monoclinic CoFeNi$_4$ in C2/m / PBEsol / mean distance from the Co site to its 12 nearest neighbours 2.454 Å